Simulation summary

With r2SCAN+rVV10, we obtain for KTa₃W₂Ru₄As₂ (space group P4/mmm, #123) a conventional cell volume of 200.9 Å³ and a number of formula units Z of 1. With r²SCAN, we obtain for MgTa₄Ir₅ (space group P4/mmm, #123) a unit-cell volume (10 atoms) of 157.1 Å³. Calculations on SmPtGe (space group Pnma, #62) with r²SCAN yield a unit cell volume (Z = 4) of 241.9 Å³ and a volume per atom of 20.16 Å³. Calculations on WVSe₃Te (space group P3m1, #156) with rev-vdW-DF2 yield a unit-cell volume (Z = 1) of 128.6 Å³ and a volume per atom of 21.43 Å³.